Li$_2$ZnSi (P6$_3$/mmc); r2SCAN; distance to the convex hull 0.0 meV atom⁻¹; E$_{coh}$ per atom 2.64 eV/atom; density of states at the Fermi energy 0.09 per eV per atom; bare linear specific-heat coefficient γ$_b$ 0.84 mJ/(mol K²); density 2.85 g/cm³
Fe$_5$Al$_6$ (Immm), (010) in-plane biaxial strain of +0.5%; PBEsol+DMFT; γ 112.3 mJ/(mol K²)